First-principles data

r2SCAN predicts that MoSi₄Ti (P2/c, monoclinic) has a unit-cell volume (Z = 2) of 163.9 Å³ and a volume per atom of 13.66 Å³. SevenNet-0 (machine-learned potential) gives Ag₂Mg₃SnZr₂ (Fmmm, orthorhombic) a volume of the unit cell of 663.0 Å³ and a number of formula units Z of 4.